Simulation summary

With r²SCAN+U, we obtain for Ca1 Fe1 O12 P3 Sn1 in R3c a calculated minimum direct band gap of 2.90 eV and a calculated band gap with SOC of 2.90 eV.
With r2SCAN meta-GGA, we obtain for InB7P6As2 in P3m1 a DOS within ~0.4 eV of EF of 0.106 states/eV per atom.
With r²SCAN+rVV10 with HSE06 band edges, we obtain for a Li substitutional on Zn in Cd2 Te3 Zn1 in Cc (in the growth that favours it most) a defect formation energy at mid-gap of 0.10 eV.
Calculations on Au2 La3 Pt1 in Immm with r2SCAN meta-GGA yield an imaginary part of the dielectric constant due to interband transitions at 0.5 eV of 40, an imaginary part of the dielectric constant due to interband transitions at 0.75 eV of 35, an imaginary part of the dielectric constant due to interband transitions at 1 eV of 38, an imaginary part of the dielectric constant due to interband transitions at 1.25 eV of 42, an imaginary part of the dielectric constant due to interband transitions at 1.5 eV of 42 and an imaginary part of the dielectric constant due to interband transitions at 2 eV of 9.7.
With r²SCAN+D3(BJ), we obtain for ordered GaSe₀.₇₅S₀.₂₅ in P6₃mc (+2.4% biaxial strain in the (0001) plane) a lowest ω_opt(Γ) (< 0 if imaginary) of 13.04 cm-1.
Calculations on electrons in LuMoO4Cl in P-1 with HSE06 + SOC yield a Seebeck coefficient at 900 K and a carrier concentration of 1e+18 cm⁻³ of -728 μV K⁻¹, a Seebeck coefficient at 900 K and a carrier concentration of 1e+19 cm⁻³ of -530 μV K⁻¹, a Seebeck coefficient at 900 K and a carrier concentration of 1e+20 cm⁻³ of -334 μV K⁻¹ and a Seebeck coefficient at 900 K and a carrier concentration of 1e+21 cm⁻³ of -155 μV K⁻¹.
Calculations on F2 O2 Yb1 in C2/m with r²SCAN+rVV10 yield an oxygen electric field gradient (Vzz) of 20.7 ×10²¹ V/m², an O-site field-gradient asymmetry parameter of 0.81, a size of the O NMR quadrupolar coupling CQ of 12.8 MHz, a highest ν_NQR(O) of 3.49 MHz, a fluorine electric field gradient (Vzz) of -3.29 ×10²¹ V/m² and a F-site field-gradient asymmetry parameter of 0.04.
With r²SCAN + SOC, we obtain for C₁₂H₂₂Si₂ in P2₁/c a SOC-induced valence-band spin splitting of 0.00 meV, a valence-band linear Rashba/Dresselhaus spin-splitting coefficient of 0.00 eV Å, a SOC-induced conduction-band spin splitting of 0.00 meV and a CB spin-splitting coefficient α of 0.00 eV Å.
With SevenNet-l3i5 (machine-learned potential), we obtain for Au2 Ge1 S2 Se2 Zn1 in Fmm2 (remark: without LO-TO splitting) a top zone-centre optical mode of 282 cm-1.
With r²SCAN + SOC, we obtain for free carriers (electrons) in α-Li₃BN₂ a largest ratio of power factor to scattering time at 300 K of 11 ×10¹⁰ W/(m K² s), a largest ratio of power factor to scattering time at 600 K of 29 ×10¹⁰ W/(m K² s) and a largest ratio of power factor to scattering time at 900 K of 57 ×10¹⁰ W/(m K² s).
With r²SCAN+rVV10, we obtain for RbB5O6(OH)4·2H2O in Aea2 a mean Bader effective charge QB of Rb of 0.91 e, a mean Bader effective charge QB of H of 0.64 e, a mean Bader effective charge QB of B of 2.43 e and a mean Bader effective charge QB of O of -1.52 e.
Measurements on Mg2SiO4 (olivine) find a refractive index of 1.651 (at 589 nm, mean index). Calculations on ringwoodite (Mg₂SiO₄) with HSE06+BSE yield a ground-state direct-exciton binding energy of 0.624 eV and a n(589 nm) with excitonic effects of 1.742.